First-principles data

HSE06 defect energies with mass action predicts that MoTe2 with 20% MoSe2, doped with 10^18.98 cm⁻³ Ti, grown at 760 °C with anion share 0.8 has a log10 of the solubility limit in cm⁻³ of 19.15 and a supersaturation in energy terms of -0.0645 eV.

HSE (33% exact exchange) defect and phase energies in mass action predicts that GaAs, doped with 10^19.3 cm⁻³ Zn, grown at 1000 °C with anion share 0.5 has a log10 of the solubility limit in cm⁻³ of 20.24 and a supersaturation in energy terms of -0.500 eV.

VASP (PBEsol) gives (Cu, Cl) co-doped MgTe–15% ZnTe (10^16.12 cm⁻³ Cu, 10^16 cm⁻³ Cl) grown at 720 °C and anion share 1 a log10 of the solubility limit in cm⁻³ of 19.47 and a supersaturation in energy terms of -0.159 eV.

VASP (PBEsol with hybrid band edges) gives Tl-doped GeSi (25% Si, [Tl] = 10^19.45 cm⁻³) grown at 900 °C a log10 of the solubility limit in cm⁻³ of 16.38.

Our DFT code (r2SCAN) gives carbon-doped GaAs with a dopant concentration of 10^19.6 cm⁻³, annealed at 475 °C after growth at 475 °C, an anion share of 0.7 and a hydrogen pressure of 10^−1 bar (remark: an upper limit) a log10 of the solubility limit in cm⁻³ of 10.00.

VASP (PBEsol with hybrid band edges) predicts that MoTe2, doped with 10^16.6 cm⁻³ Ti, grown at 720 °C with anion share 1 and 10^−4 bar of hydrogen, annealed at 600 °C has a log10 of the solubility limit in cm⁻³ of 19.20 and a supersaturation in energy terms of -0.655 eV.